{"compound": "Be3NiU2", "space_group": "#194", "method": "r²SCAN", "remark": "the magnetic order is undecided", "net moment [μB per atom]": 0.00}
{"compound": "RbAuP", "space_group": "C2/m", "method": "r²SCAN+rVV10", "net moment [μB per atom]": 0.00}
{"compound": "half-Heusler SnPdZr", "method": "PBE", "net moment [μB per atom]": 0.00}
{"compound": "ZnK2S2", "space_group": "#72", "method": "HSEsol", "net moment [μB per atom]": 0.00}
{"compound": "thorium dichloride", "space_group": "#164", "method": "rev-vdW-DF2", "net moment [μB per atom]": 0.00}
{"compound": "TlLi4", "space_group": "#87", "method": "r²SCAN", "net moment [μB per atom]": 0.00}
{"compound": "Mo3WNa4O14", "space_group": "#36", "method": "r²SCAN+rVV10", "net moment [μB per atom]": 0.00}
{"compound": "potassium tetrafluoroindate", "space_group": "#63", "method": "r²SCAN", "net moment [μB per atom]": 0.00}
{"compound": "Te2O3F2", "space_group": "#2", "method": "r²SCAN+D4", "net moment [μB per atom]": 0.00}
{"compound": "AuNa3O3", "space_group": "#136", "method": "r²SCAN", "net moment [μB per atom]": 0.00}
{"compound": "KLaNbMoO6", "space_group": "P63/mmc", "method": "r²SCAN", "net moment [μB per atom]": 0.00}
{"compound": "Zr2LiN3", "space_group": "#12", "method": "PBEsol", "net moment [μB per atom]": 0.00}
{"compound": "V2BiNaO6", "space_group": "#107", "method": "PBEsol", "net moment [μB per atom]": 0.00}
{"compound": "TaBr2F", "space_group": "C2/m", "method": "rev-vdW-DF2", "net moment [μB per atom]": 0.00}
{"compound": "NiKP3O9", "space_group": "#146", "method": "PBE", "net moment [μB per atom]": 0.14}
{"compound": "AgCa2H6", "space_group": "#139", "method": "r²SCAN", "net moment [μB per atom]": 0.00}
{"compound": "RhNaCsH5", "space_group": "#28", "method": "r²SCAN", "net moment [μB per atom]": 0.00}
{"compound": "TaH", "space_group": "P6222", "method": "r²SCAN", "net moment [μB per atom]": 0.00}
{"compound": "NaN3", "space_group": "R-3m", "method": "r²SCAN", "net moment [μB per atom]": 0.00}
{"compound": "MoHfP", "space_group": "#139", "method": "r²SCAN", "net moment [μB per atom]": 0.00}
{"compound": "BiLaRa2O6", "space_group": "#12", "method": "r²SCANh", "net moment [μB per atom]": 0.00}
{"compound": "Zr5GeSb3", "space_group": "#63", "method": "r²SCAN", "net moment [μB per atom]": 0.00}
{"compound": "CoAgK2F6", "space_group": "#148", "method": "r²SCAN+rVV10", "net moment [μB per atom]": 0.00}
{"compound": "Lu2Co12P7", "space_group": "P-6", "method": "r²SCAN", "net moment [μB per atom]": 0.30, "experiment": "saturation moment per atom 0.19 μB"}